Calculations on KYHfTiO6 (F-43m) with QSGW yield a theoretical E_gap of 4.9 eV.

Calculations on Y₃Ni₂PtIn₃ (P6̄2m, no. 189) with r²SCAN yield a DOS at E_F with SOC of 0.86 per eV per atom.

With r²SCAN, we obtain for NbWFe₄ (P3̄m1, no. 164) a shear modulus of 104 GPa, a modulus of elasticity in tension of 267 GPa, a Poisson coefficient of 0.28, a volumetric mass density of 10.4 g/cm3, a bulk modulus B of 203 GPa and an A_U of 0.07.

With r²SCAN+rVV10, we obtain for Pm-3m Fe4N(110) on F-43m AlSb(110) (remark: this method failed a lab check: work of separation) an ideal work of separation of 2.07 J/m².

Calculations on Cd-site In (InCd) in CdZn₃Se₄ (Amm2, no. 38) with HSE06 yield a (+/0) level relative to the valence band maximum of 2.01 eV and a (+/0) level's depth below the conduction band minimum of 0.02 eV.

Calculations on Cr₂SbTe₆ (P3̄1m, no. 162) with SevenNet-l3i5 (machine-learned potential) (remark: doubtful: it relaxed to a cell whose proportions differ from the given one's by over 8%) yield a C44 of 3.32 GPa, a Poisson's ratio from the Hill-averaged bulk and shear moduli of 0.342, a longitudinal wave speed c_L in a polycrystal of 1.955 km s⁻¹, a transverse acoustic velocity v_T in polycrystalline form of 0.959 km s⁻¹ and an elastic Debye temperature θ_D of 104.4 K.

With SCAN, we obtain for In₂AlPTe₃ (Cm, no. 8) (remark: doubtful: it includes the strain energy of another functional's geometry) an enthalpy of formation of -0.4 eV/atom.

Calculations on SrCuScSe₃ (P2₁/m, no. 11) with r²SCAN yield a Fröhlich polaron coupling constant for holes of 1.84, a h⁺ polaron binding energy of 52 meV and a hole polaron effective mass of 1.3 mₑ.

Calculations on Sr₂SnSb₄ (P4̄m2, no. 115) with r²SCAN+rVV10 yield an occupation n_5s per Sn atom of 1.4, an occupied Sn 5s band center relative to the Fermi level of -8.37 eV, an occupation n_5p per Sn atom of 2.5, an occupation n_5s per Sb atom of 1.7, an occupied Sb 5s band center relative to the Fermi level of -9.09 eV and an occupation n_5p per Sb atom of 3.9.

With r²SCAN, we obtain for BiV₄₇N₂₄ (Cm, no. 8) an enthalpy of formation of -1.0 eV/atom.

With HSE06, we obtain for Cs₂NaAsBr₆ (Fm3̄m, no. 225) a theoretical E_gap of 3.2 eV.

Calculations on ZrTaAs (Pnma, no. 62) with r²SCAN yield a ħω_p (intraband, unscreened) of 3.13 eV, a minimum principal-axis bare plasma energy ħω_p,min of 2.82 eV, a lowest plasmon frequency of 19.92 eV, a solar absorptance of an opaque sample of 44 %, a visible light transmission (VLT) through a 10 nm film of 20 % and a hyperbolic spectral bandwidth Δ(ħω) of 0.00 eV.

Calculations on BiMnInO₆ (P3̄1c, no. 163) (for T = 600 K) with r²SCAN+U yield a phonon frequency below which 50% of the heat is carried for a grain size of 100 nm of 73 cm-1 and a phonon frequency below which 90% of the heat is carried for a grain size of 100 nm of 236 cm-1.

With r²SCAN+rVV10, we obtain for GaSeS (P1, no. 1) a m_h* (2° from a) of 0.73 mₑ, a hole effective mass at 6° from the normal to the ab plane of 2.7 mₑ and an effective mass of holes at 10° to the b-axis of 15 mₑ.

Calculations on Hf2Zn3In (Fmmm) with r²SCAN yield a plasma frequency ω_p of 3.50 eV, a r.m.s. Fermi speed of 4.60 ×10⁵ m/s, a product of resistivity and mean free path of 19.2 ×10⁻¹⁶ Ω m², a minimum plasma frequency of 3.37 eV, a max. plasma freq. of 3.73 eV and a product of resistivity and electron mean free path along the most favourable axis of 18.6 ×10⁻¹⁶ Ω m².

With r²SCAN, we obtain for chalcopyrite GaAlAs2 (I-42d) a highest polar longitudinal optical phonon frequency of 377 cm-1.

Calculations on NbW₃Mo₄ (Pmmm, no. 47) with r²SCAN yield a Nb 4d PDOS at E_F (states/eV/Nb atom) of 0.27, a W 5d PDOS at E_F (states/eV/W atom) of 0.26 and a Mo 4d PDOS at E_F (states/eV/Mo atom) of 0.50.

Calculations on K3AgCo2Br8 (P-3m1) with r²SCAN+U+rVV10 yield an E(VB) − E(VB−1) in the spin channel of the valence-band maximum of 0.21 eV.

Calculations on InNb₄S₈ (F4̄3m, no. 216) with r²SCAN yield a small-sphere absorption in water over the 400–700 nm range of 7.7 μm²/μm³ and a small-sphere absorption in water over the 700–1350 nm range of 3.9 μm²/μm³.

Calculations on clinopyroxene MgGeO3 (C2/c) with r²SCAN yield an electric field gradient (EFG) V_zz at germanium nuclei of -11.4 ×10²¹ V/m², an EFG asymmetry parameter η at the Ge site of 0.43, a Ge quadrupolar coupling magnitude of 54.0 MHz and a max. NQR freq. (Ge) of 8.86 MHz.

With r²SCAN, we obtain for Sc₃Ir₂Ag (P4/mmm, no. 123) a DOS at E_F with SOC of 0.40 per eV per atom.

With r²SCAN, we obtain for Ni3B (P21/m) (remark: metallic, and in good metals electrons carry most of the heat) a K/G of 3.40, a longitudinal elastic wave velocity (v_l) of 6.23 km s⁻¹, a transverse elastic wave velocity v_t of 2.86 km s⁻¹, a v_m of 3.22 km s⁻¹, a characteristic Debye temperature Θ of 456 K and a minimum lattice thermal conductivity κ_min of 1.5 W/mK.

With r²SCAN+rVV10, we obtain for HgSnS (Cmcm) a maximum first-shell bond length around mercury of 2.929 Å.

With r²SCAN, we obtain for CaMoB3 (P21/m) an enthalpy of formation of -0.4 eV/atom.

With HSE06, we obtain for interstitial H in Ge3N4 (P31c) a (+/-) level relative to the valence band maximum of 3.39 eV and a (+/-) level's depth below the conduction band minimum of 0.41 eV.

Calculations on KInCl₃ (R3, no. 146) with G0W0+BSE yield a binding energy of the first direct exciton of 0.814 eV, an excitation energy of the lowest-lying bright excitonic state of 4.011 eV and a n at 589 nm including e–h interaction of 1.842.

Calculations on silicon(IV) selenide (P4̄m2, no. 115) with r²SCAN+rVV10 shifted to the HSE06 gap yield a theoretical absorption onset relative to the band gap of 0.55 eV, a direct absorption edge (α = 10 μm⁻¹) of 3.93 eV, an α_dir(589 nm) of 0.026 per μm and a maximum theoretical PV efficiency for a 0.5-micrometer-thick absorber (direct absorption only) of 10.9 %.

Calculations on Ru2Ni3Ag (P4/mmm) (on the lattice of Fe2Ni3Ag) with PBEsol (remark: without LO-TO splitting) yield a top zone-centre optical mode of 298 cm-1.

With r²SCAN, we obtain for Ba₁₁Mg₈Bi₁₄ (C2/m, no. 12) a net magnetization of 0.0 μB per atom.

Calculations on Sr₄Nb₂₅O₄₀ (P2/m, no. 10) with r²SCAN yield a ratio of the second-largest to the largest principal plasma energy of 0.82, a solar absorptance α_s (flat surface) of 65 %, a visible light transmittance of a film 10 nm thick of 39 %, a Q_LSP (−ε′/ε″) at 633 nm of 0.00, a reflectance (633 nm) of 37 % and a reflectance difference between polarizations at 633 nm of 17 points.

With r²SCAN+rVV10, we obtain for Mg₂In₅Bi₅ (C2/m, no. 12) a real relative permittivity (n² − k²) at 633 nm of -14 and an imaginary permittivity ε″ at 633 nm of 35.

Calculations on ZrTi₂Co (Cmcm, no. 63) with r²SCAN yield a volumetric mass density of 6.09 g/cm3, an energy above the lowest-energy combination of other phases of 45 meV atom⁻¹, a cohesive energy per atom of 5.10 eV/atom and a density of states at the Fermi energy of 0.90 per eV per atom.